First-principles data

* MgAl2GeN4 [I-42m]: r2SCAN with the gap of HSE06, with independent particles largest principal refractive index at 450 nm 2.16